DFT results

Holes in Ag2GaAlSe4 (I-4) was studied in HSE06+SOC, where its Seebeck coefficient at 600 K and a carrier concentration of 1e+18 cm⁻³ equals 634 μV/K, its Seebeck coefficient at 600 K and a carrier concentration of 1e+19 cm⁻³ equals 438 μV/K, its Seebeck coefficient at 600 K and a carrier concentration of 1e+20 cm⁻³ equals 259 μV/K and its Seebeck coefficient at 600 K and a carrier concentration of 1e+21 cm⁻³ equals 126 μV/K.

Within MACE-MPA-0 (machine-learned potential), KBiW₂O₈ (I4̄, #82) is found to have a volume of 15 A^3/atom.

Within r2SCAN+rVV10, La2MnScSe6 (P21/c) is found to have a La 5d electron count per atom (filled states) of 1.8, a La 4f electron count per atom (filled states) of 0.2, a mean energy of the filled lanthanum 4f states measured from the Fermi level of -1.54 eV, a Mn 3d electron count per atom (filled states) of 5.3, a mean energy of the filled manganese 3d states measured from the Fermi level of -3.33 eV and a Sc 3d electron count per atom (filled states) of 1.7.

A vacant F site in krieselite (Al₂GeO₄F₂) was studied in hybrid DFT (HSE06) (remark: further charges may be stable), where its (+1/0) donor level above the valence band equals 5.48 eV, its (+1/0) donor level below the conduction band equals 0.99 eV, its (0/-1) acceptor level above the valence band equals 5.71 eV and its (0/-1) acceptor level below the conduction band equals 0.76 eV.

Within r2SCAN+rVV10, C28H30MnN4O8 (P-1) is found to have a magnetic polarization J of 0.090 T.

Within r2SCAN+SOC, hole-type charge carriers in AgPSe₃ (C2/m, #12) (remark: The undoped crystal's own electrons and holes change the coefficient by 10 μV/K or more up to 10¹⁹ per cm³ at 900 K, and the second set's often at heavier doping and lower temperature too. Those values hang on the gap, and on giving electrons and holes the same relaxation time. r2SCAN usually makes a gap too narrow. HSE06 gives these bands a gap of 1.53 eV) is found to have a Seebeck coefficient at 300 K and a carrier concentration of 1e+18 cm⁻³ of 636 μV/K, a Seebeck coefficient at 300 K and a carrier concentration of 1e+19 cm⁻³ of 438 μV/K, a Seebeck coefficient at 300 K and a carrier concentration of 1e+20 cm⁻³ of 244 μV/K and a Seebeck coefficient at 300 K and a carrier concentration of 1e+21 cm⁻³ of 76 μV/K.

4H-PbI₂ was studied in r2SCAN+rVV10, where its average atomic basin volume of lead from Bader analysis equals 26.8 Å^3 and its average atomic basin volume of iodine from Bader analysis equals 49.7 Å^3.

Within r2SCAN+rVV10, FrCuAm₂S₄ (Cmcm, #63) is found to have a Cu-projected spin moment magnitude from a calculation with spin-orbit coupling of 0.14 μB, an Am-projected spin moment magnitude from a calculation with spin-orbit coupling of 5.72 μB and a total ms (with SOC) of 11.70 μB per formula unit.

Within hybrid DFT (HSE06), La2W3O12 (C2/c) is found to have a computed Eg (direct) of 5.43 eV, a computed band-gap energy (incl. SOC) of 5.33 eV and a computed lowest direct energy gap with spin–orbit effects of 5.41 eV.

Within r2SCAN+rVV10, LaScSb (P4/nmm, #129) is found to have a real dielectric function ε1(633 nm) of 4.2 and an imaginary permittivity ε″ at 633 nm of 11.

Within DFT (r2SCAN), La₅Ag₅Zn₂ (C2/m, #12) is found to have an imaginary dielectric function ε2 (interband only) at 3 eV of 6.0 and an imaginary dielectric function ε2 (interband only) at 5 eV of 4.9.

Within PET-MAD-S 1.6 (machine-learned potential), MgSnF₆ (Fm3̄m, #225) is found to have a volume of 15 A^3/atom.

Within r2SCAN50, C₂H₈MgN₂O₄S₂ (P2₁/c, #14) (P = 8 GPa) is found to have a computed minimum direct band gap of 7.809 eV.

Within DFT (r2SCAN), BeSiAsP (Cc, #9) (T = 600 K) is found to have a phonon thermal conductivity in the a direction inside one 100 nm grain of 12 W m⁻¹ K⁻¹, a phonon thermal conductivity in the b direction inside one 100 nm grain of 12 W m⁻¹ K⁻¹ and a κL ∥ c (within one 100 nm grain) of 13 W m⁻¹ K⁻¹.

Within r2SCAN+SOC, negative charge carriers (e⁻) in Rb₃ZnH₅ (I4/mcm, #140) is found to have a largest ratio of power factor to scattering time at 300 K of 11 ×10¹⁰ W/(m K² s), a largest ratio of power factor to scattering time at 600 K of 33 ×10¹⁰ W/(m K² s) and a largest ratio of power factor to scattering time at 900 K of 58 ×10¹⁰ W/(m K² s).

Mg₁₄ZrMn (Amm2, #38) was studied in DFT (r2SCAN), where its electron population outside the atomic regions per formula unit equals 0.12.